Computed values

rhombohedral Cd5TeS4(11-20) surface (R3m), Cd5TeS4 termination above Cd5TeS4, from the bulk band edges by HSE06 -> surface ionization potential 5.23 eV
orthorhombic SrFeSbO5(100) surface (Pbam) by r2SCAN+U -> surface ionization potential 5.06 eV
orthorhombic CsRbTlSb(010) surface (Imm2), 12.4-Å-thick slab by optB88-vdW -> surface ionization potential 2.18 eV
rhombohedral Na2ZrCl6 (sodium hexachlorozirconate(IV)) (R-3), free-standing 2D crystal, 4 layers thick by r2SCAN+D3(BJ) -> surface ionization potential 8.37 eV
monoclinic YSc2N3(100) surface (P2_1/m), 5.6-Å-thick slab by r²SCAN -> surface ionization potential 2.98 eV
monoclinic MgAl2GeO6(010) surface (C2/c), 10.2-Å-thick slab by PBEsol -> surface ionization potential 6.03 eV
tetragonal BaCuSF (barium copper sulfide fluoride) (P4/nmm), (101) surface, S termination above CuF, from the bulk band edges by HSE06 -> surface ionization potential 4.39 eV
Ga(IO3)3 (P63), (10-10) surface, ending in O over O, I and O, from the bulk band edges by HSE06 -> surface ionization potential 9.30 eV